- Au4Cu [I4/mmm, no. 139]: PBEsol unit cell volume 158.9 Å³, number of formula units Z 2, volume per atom 15.89 Å³